With r²SCAN+rVV10, we obtain for Ag (No. 38) a shear modulus of 24 GPa and a Young's modulus of 64 GPa. When Ag (Fm-3m) is measured, the shear modulus is 27 GPa (approximate). When Ag (fcc, Fm-3m) is measured, the Young's modulus is 76 GPa (annealed).
Calculations on Ge3Sb2Se3Te3 (No. 8) with DFT-LDA yield a density of states within about 0.4 eV of the Fermi level of 0.237 states/eV per atom.
With r2SCAN meta-GGA, we obtain for CaFeOSe (Cmc21) a mean phonon frequency (Ca) of 189 cm-1, a mean phonon frequency (Fe) of 183 cm-1, a mean phonon frequency (O) of 410 cm-1 and a mean phonon frequency (Se) of 132 cm-1.
With r2SCAN meta-GGA, we obtain for MnSiN2 (No. 33) a bulk modulus of 193 GPa.
Calculations on HgZnZr2Sc8 (No. 139) with MACE-MPA-0 (machine-learned potential) yield a formation energy of -0.1 eV per atom.
Calculations on a vacant oxygen site in VMgBiO5 (No. 14) (4e Wyckoff site, (x, y, z) = (0.24, 0.03, 0.98)) with r²SCAN with HSE06 band edges (remark: further charges may be stable) yield a zero phonon line (hole capture at charge 0) of 2.60 eV, a relaxation energy (hole capture at charge 0) of 1.01 eV, a mean phonon energy (hole capture at charge 0) of 44 meV, a lower bound on the Huang Rhys factor (hole capture at charge 0) of 22.7, a classical barrier to nonradiative capture (hole capture at charge 0) of 0.63 eV and an emission peak if radiative (hole capture at charge 0) of 1.60 eV.
Calculations on RhV2Nb3 (No. 65) with r2SCAN meta-GGA yield a nearest neighbours (Nb–V) of 2.69 Å and a nearest neighbours (Nb–Rh) of 2.74 Å.
Calculations on Rh3Ir2(010) surface (No. 11) (t_film = 7.6 Å) with DFT (PBEsol) yield a work function of 5.4 eV.
Calculations on PbSr3F8 (No. 139) with r2SCAN meta-GGA yield a vibrational free energy (50 K) of 37 meV/atom, a vibrational free energy (100 K) of 34 meV/atom, a vibrational free energy (200 K) of 19 meV/atom, a vibrational free energy (298 K) of -7 meV/atom, a vibrational free energy (600 K) of -127 meV/atom and a vibrational free energy (1000 K) of -346 meV/atom.
Calculations on RhSr2F8(010) surface (No. 12) (terminated by 2 F, with Sr2RhF4 beneath) with r2SCAN meta-GGA yield a surface energy of 0.3 J/m².
With HSE06 hybrid DFT, we obtain for La3AgSiTe7 (P63) a calculated band gap of 1.6 eV.
With MACE-MPA-0 (machine-learned potential), we obtain for BeMn3Ta2 (No. 166) (remark: without LO-TO splitting) a highest zone-center phonon of 497 cm⁻¹.
Calculations on hafnium at the tungsten position in MoWTaP3 (No. 146) (substituted fraction x = 1/4) with r2SCAN meta-GGA yield a substitution energy of -1.7 eV.
Calculations on B6O (No. 166) with B3LYP yield a formation energy of -0.8 eV per atom.
With r²SCAN+rVV10, we obtain for Ba5SiAt4 (No. 87) a plasma frequency of 2.61 eV, a rms Fermi velocity of 4.68 ×10⁵ m/s, a resistivity times mean free path of 35.2 ×10⁻¹⁶ Ω m², a lowest plasma frequency of 2.40 eV, a highest plasma frequency of 2.97 eV and a resistivity times mean free path along best axis of 28.0 ×10⁻¹⁶ Ω m².
With r²SCAN with spin–orbit coupling, we obtain for IrMnGe (No. 62) a magnetic anisotropy constant of 1.41 MJ/m³, a magnetic anisotropy energy of 0.40 meV per magnetic atom, a magnetic anisotropy field of 3.5 T, a magnetic hardness parameter of 1.30, a bound on the energy product of 209 kJ/m³ and a spin magnetisation of 1.03 T.